First-principles data

| crystal | method | highest phonon frequency at q = 0 for the cell used in the calculation [cm⁻¹] | νH |
|---|---|---|---|
| B1 yttrium monoselenide | PBEsol | 214.5 | 0.325 |